Calculated properties

compound	space group	method	remark	total spin moment [μB per formula unit]
orthorhombic GaNiF$_{5}$	Immm	HLE17	other calculations of this phase find no net moment	2.00
monoclinic PdMgSr$_{3}$	Cm	r2SCAN meta-GGA	-	0.00
rhombohedral ZrHfN$_{2}$	R$\bar{3}$m	r2SCAN meta-GGA	-	0.00
orthorhombic Al$_{4}$Rh$_{3}$Co$_{2}$	Pmmm	r2SCAN meta-GGA	another spin order may be lower	4.70
tetragonal CdNaO	P4/nmm	HSE06 hybrid DFT	-	0.00
orthorhombic Pd$_{2}$Rb$_{3}$H$_{5}$	Immm	r2SCAN+rVV10	-	0.00
trigonal OsSe$_{6}$	P$\bar{3}$m1	r2SCAN+rVV10	-	0.00
hexagonal Pb$_{2}$Pt$_{3}$Pd$_{3}$Si	P$\bar{6}$2m	r2SCAN meta-GGA	-	0.00